DFT results

Q: What does r²SCAN give for Y2ScMgC (space group P4/mmm)?
A: The density of states at the Fermi energy is 0.83 per eV per atom.

Q: What does r2SCAN+U give for CsV2WO8 (space group P-3m1)?
A: The density of states at the Fermi energy is 0.11 per eV per atom.

Task: estimate the r²SCAN result for RbOs2O6 β-pyrochlore.
Answer: density of states at the Fermi energy 0.25 per eV per atom

Task: estimate the r²SCAN result for V2Pd13 (space group P-1).
Answer: density of states at the Fermi energy 0.88 per eV per atom

Q: What does r2SCAN+rVV10 give for Ba8PtN2 (space group C2/c)?
A: The density of states at the Fermi energy is 0.54 per eV per atom.

Task: estimate the r²SCAN result for LaMg3Al2 (space group Immm).
Answer: density of states at the Fermi energy 0.24 per eV per atom

Task: estimate the r²SCAN result for Fe3Co (space group Cmmm).
Answer: density of states at the Fermi energy 0.42 per eV per atom

Task: estimate the r²SCAN result for Pt5Au3 (space group Pmmm).
Answer: density of states at the Fermi energy 0.97 per eV per atom

Task: estimate the r²SCAN result for Mg2Ru5SiP2 (space group P4/mbm).
Answer: density of states at the Fermi energy 0.43 per eV per atom

Q: What does r²SCAN give for Ba2InGa3 (space group Cm)?
A: The density of states at the Fermi energy is 0.16 per eV per atom.

Task: estimate the r²SCAN result for TiTaMnCo (space group F-43m).
Answer: density of states at the Fermi energy 0.50 per eV per atom

Task: estimate the r²SCAN result for Hf2Ag3Au (space group P4mm).
Answer: density of states at the Fermi energy 0.31 per eV per atom

Task: estimate the r²SCAN result for MgGaAlGe (space group Pm).
Answer: density of states at the Fermi energy 0.27 per eV per atom

Task: estimate the r2SCAN+rVV10 result for Y8ZnP3Te4 (space group R-3m).
Answer: density of states at the Fermi energy 0.26 per eV per atom

Task: estimate the r2SCAN+rVV10 result for Y4AlSe3 (space group Cmmm).
Answer: density of states at the Fermi energy 0.37 per eV per atom

Task: estimate the r²SCAN result for ZnZr4N3 (space group P63/mmc).
Answer: density of states at the Fermi energy 0.41 per eV per atom

Q: What does r²SCAN give for Sc8Ni2Al (space group C2/m)?
A: The density of states at the Fermi energy is 0.81 per eV per atom.

Q: What does r²SCAN give for WFe3Al2 (space group P4/mmm)?
A: The density of states at the Fermi energy is 0.49 per eV per atom.

Task: estimate the r2SCAN+rVV10 result for CuSbSe2 (space group R3m).
Answer: density of states at the Fermi energy 0.26 per eV per atom

Q: What does r²SCAN give for Hf4MnIr3 (space group I4/mmm)?
A: The density of states at the Fermi energy is 0.46 per eV per atom.

Q: What does r²SCAN give for BaC8 (space group Fddd)?
A: The density of states at the Fermi energy is 0.19 per eV per atom.

Task: estimate the r²SCAN result for HfCuZn4 (space group P4/mmm).
Answer: density of states at the Fermi energy 0.34 per eV per atom

Task: estimate the r²SCAN result for Ca3AgSi3 (space group C2/m).
Answer: density of states at the Fermi energy 0.21 per eV per atom

Q: What does r²SCAN give for TaNb4Sb4 (space group I4/m)?
A: The density of states at the Fermi energy is 0.43 per eV per atom.

Task: estimate the r²SCAN result for Y3MgRh2 (space group Ibam).
Answer: density of states at the Fermi energy 0.46 per eV per atom

Q: What does r²SCAN give for Fe15GaGe4 (space group P4/mmm)?
A: The density of states at the Fermi energy is 0.38 per eV per atom.

Q: What does r²SCAN give for BaRhIn5 (space group P4/mmm)?
A: The density of states at the Fermi energy is 0.32 per eV per atom.

Q: What does r²SCAN give for VRuRh2 (space group P4/mmm)?
A: The density of states at the Fermi energy is 0.80 per eV per atom.

Q: What does r²SCAN give for PtGa2Al6 (space group Immm)?
A: The density of states at the Fermi energy is 0.22 per eV per atom.

Q: What does r2SCAN+rVV10 give for Bi8S3 (space group R-3m)?
A: The density of states at the Fermi energy is 0.060 per eV per atom.

Task: estimate the r²SCAN result for ZrOsAs (space group P-62m).
Answer: density of states at the Fermi energy 0.70 per eV per atom

Task: estimate the r²SCAN result for Sc2HfC2 (space group R-3m).
Answer: density of states at the Fermi energy 0.41 per eV per atom